Crystal; Symmetry; Method; Result
RbPaOSe2; P21/m; r2SCAN+rVV10; "EFG Vzz (O) -2.34 ×10²¹ V/m²; asymmetry parameter of the electric field gradient at O 0.04; magnitude of CQ(O) 1.45 MHz; highest ν_NQR(O) 0.434 MHz"
Ti6MnFe; I4/mmm; r2SCAN meta-GGA; "EFG Vzz (Mn) -0.94 ×10²¹ V/m²; asymmetry parameter of the electric field gradient at Mn 0.00; magnitude of CQ(Mn) 7.48 MHz; highest ν_NQR(Mn) 2.24 MHz; EFG Vzz (Fe) 0.37 ×10²¹ V/m²; asymmetry parameter of the electric field gradient at Fe 0.01"
Cs2BeI5; Cm; r2SCAN+rVV10; "EFG Vzz (Cs) 3.24 ×10²¹ V/m²; asymmetry parameter of the electric field gradient at Cs 0.71; magnitude of CQ(Cs) 0.269 MHz; highest ν_NQR(Cs) 0.055 MHz; EFG Vzz (Be) 0.29 ×10²¹ V/m²; asymmetry parameter of the electric field gradient at Be 0.39"
SrPdGe; P213; r2SCAN meta-GGA; "EFG Vzz (Sr) -0.19 ×10²¹ V/m²; asymmetry parameter of the electric field gradient at Sr 0.00; magnitude of CQ(Sr) 1.37 MHz; highest ν_NQR(Sr) 0.228 MHz; EFG Vzz (Pd) 8.19 ×10²¹ V/m²; asymmetry parameter of the electric field gradient at Pd 0.00"